First-principles data

Compound, Symmetry, Method, Result
thallium copper tin telluride TlCuSnTe3, "P21/m, #11", PET-OMAD-S (machine-learned potential), volume of the conventional unit cell 343.8 Å³; number of formula units Z 2
potassium gold hydride K3AuH5, "I4/mcm, #140", DFT-PBEsol, volume of the unit cell 634.0 Å³; number of atoms in the cell 36
manganese ruthenium silicide MnRuSi, "P-62m, #189", DFT-r2SCAN, cell volume (Z = 3) 121.0 Å³
ThOSe, P4/nmm, r2SCAN+rVV10, unit cell volume 114.1 Å³; number of formula units Z 2